Fe6CoAl (space group P4/mmm) by r2SCAN meta-GGA -> density 7.43 g/cm3, E_hull (compound itself excluded from the hull) 24 meV/atom, crystal binding energy relative to isolated atoms 4.67 eV/atom, total DOS at the Fermi energy 0.40 per eV per atom
BeK₃Cl₅ (space group I4/mcm) by r2SCAN+rVV10 -> 3p-projected electron count per K site in the occupied bands 6.0, DOS-weighted average of E − E_VBM over occupied K 3p states -11.44 eV, 3p-projected electron count per Cl site in the occupied bands 5.6, DOS-weighted average of E − E_VBM over occupied Cl 3p states -1.40 eV
Ni2Pd3Au (space group P4mm) by PBEsol+DMFT at 600 K with a fixed double counting -> proportion of states on the magnetic ions at the poorer edge of the DMFT band gap, defined as 0 if the gap is absent or set by a broad band 0.00 %
NiBaCl₆ (space group R3̄m) by WC (remark: doubtful: the gap is so narrow that the bands may be crossed or inverted) -> calculated VBM–CBM gap 0.03 eV
Au₂Sc₃Y (space group Pmc2₁) by r2SCAN meta-GGA -> average Y Bader charge 1.55 e, average Sc Bader charge 1.47 e, average Au Bader charge -2.99 e
hexagonal gallium mononitride, conduction electrons by PBEsol on HSE06 bands -> drift mobility along the a axis at 300 K 1800 cm2/V·s, drift mobility along the c axis at 300 K 1700 cm2/V·s
Pt₃V₅ (space group P4̄m2) by PET-MAD-S 1.6 (machine-learned potential) -> lowest Γ-point phonon frequency excluding acoustic modes (imaginary reported as negative) 64.85 cm-1
Ge₂P₂S₆ (space group Pc), chlorine substituting for sulfur, on the 2a site, fractional coordinates 0.48, 0.45, 0.28 by HSE06 hybrid DFT -> (−1/+1) charge transition level above the VBM 1.38 eV, (−1/+1) charge transition level below the CBM 1.51 eV